{"compound": "AlGa₂Sb₃", "space_group": "I4̄m2", "method": "DFT (r2SCAN)", "remark": "signs depend on the cell's orientation", "second-harmonic coefficient (d31) [pm/V]": 196}
{"compound": "F₂O₄RbSSb", "space_group": "Pna2₁", "method": "DFT (r2SCAN)", "remark": "signs depend on the cell's orientation", "second-harmonic coefficient (d32) [pm/V]": -0.59, "second-harmonic coefficient (d33) [pm/V]": -0.40, "second-harmonic coefficient (d31) [pm/V]": 0.12}
{"compound": "O₄SnZr", "space_group": "I4̄m2", "method": "DFT (r2SCAN)", "remark": "signs depend on the cell's orientation", "second-harmonic coefficient (d31) [pm/V]": -1.45}
{"compound": "LaO₁₂Sc₄Y₃", "space_group": "Pm", "method": "DFT (r2SCAN)", "remark": "signs depend on the cell's orientation", "second-harmonic coefficient (d11) [pm/V]": 0.62, "second-harmonic coefficient (d31) [pm/V]": -0.30, "second-harmonic coefficient (d12) [pm/V]": -0.29, "second-harmonic coefficient (d33) [pm/V]": 0.28, "second-harmonic coefficient (d13) [pm/V]": 0.03, "second-harmonic coefficient (d32) [pm/V]": 0.01}
{"compound": "Ba₂InS₅Sc", "space_group": "Cmc2₁", "method": "DFT (r2SCAN)", "remark": "signs depend on the cell's orientation", "second-harmonic coefficient (d31) [pm/V]": -9.41, "second-harmonic coefficient (d33) [pm/V]": 2.93, "second-harmonic coefficient (d32) [pm/V]": 1.96}
{"compound": "Ba₄Se₃Si₂Te₅", "space_group": "P1", "method": "DFT (r2SCAN)", "remark": "signs depend on the cell's orientation", "second-harmonic coefficient (d22) [pm/V]": 4.69, "second-harmonic coefficient (d13) [pm/V]": 4.69, "second-harmonic coefficient (d16) [pm/V]": 3.09, "second-harmonic coefficient (d23) [pm/V]": 2.80, "second-harmonic coefficient (d33) [pm/V]": -2.64, "second-harmonic coefficient (d11) [pm/V]": -2.61}
{"compound": "praseodymium formate", "space_group": "R3m", "method": "DFT (r2SCAN)", "remark": "signs depend on the cell's orientation", "second-harmonic coefficient (d22) [pm/V]": 2.47, "second-harmonic coefficient (d33) [pm/V]": -0.67, "second-harmonic coefficient (d31) [pm/V]": 0.02}
{"compound": "ullmannite-type BiIrSe", "method": "DFT (r2SCAN)", "remark": "signs depend on the cell's orientation", "second-harmonic coefficient (d14) [pm/V]": -94.9}